Within r2SCAN with spin–orbit coupling, CuC8H16S4Br [I4] is found to have a SOC-induced valence-band spin splitting of 0.00 meV and a spin splitting of the conduction band of 2 meV.
Within r2SCAN with spin–orbit coupling, PbLa3VO8 [Cmcm] is found to have a SOC-induced valence-band spin splitting of 0.00 meV, a valence-band spin-splitting constant of 0.00 eV Å, a spin splitting of the conduction band of 0.00 meV and a spin-splitting coefficient α for conduction electrons of 0.00 eV Å.
Within r2SCAN with spin–orbit coupling, RbNCl [P2_1/c] is found to have a SOC-induced valence-band spin splitting of 0.00 meV, a valence-band spin-splitting constant of 0.00 eV Å, a spin splitting of the conduction band of 0.00 meV and a spin-splitting coefficient α for conduction electrons of 0.00 eV Å.
NaPdPaTe3 [Cmcm] was studied in r2SCAN with spin–orbit coupling, where its SOC-induced valence-band spin splitting equals 0.00 meV, its valence-band spin-splitting constant equals 0.00 eV Å, its spin splitting of the conduction band equals 0.00 meV and its spin-splitting coefficient α for conduction electrons equals 0.00 eV Å.
Within r2SCAN with spin–orbit coupling, Na2TlIrCl8 [P2/m] is found to have a SOC-induced valence-band spin splitting of 0.00 meV, a valence-band spin-splitting constant of 0.00 eV Å, a spin splitting of the conduction band of 0.00 meV and a spin-splitting coefficient α for conduction electrons of 0.00 eV Å.
SiBr2F10 [P2_1/c] was studied in r2SCAN with spin–orbit coupling, where its SOC-induced valence-band spin splitting equals 0.00 meV, its valence-band spin-splitting constant equals 0.00 eV Å, its spin splitting of the conduction band equals 0.00 meV and its spin-splitting coefficient α for conduction electrons equals 0.00 eV Å.
K6HgSe4 [P6_3mc] was studied in r2SCAN with spin–orbit coupling, where its SOC-induced valence-band spin splitting equals 13 meV, its valence-band spin-splitting constant equals 0.13 eV Å and its spin splitting of the conduction band equals 0.00 meV.
Sr3ScRhO6 [R-3c] was studied in r2SCAN with spin–orbit coupling, where its SOC-induced valence-band spin splitting equals 0.00 meV, its valence-band spin-splitting constant equals 0.00 eV Å, its spin splitting of the conduction band equals 0.00 meV and its spin-splitting coefficient α for conduction electrons equals 0.00 eV Å.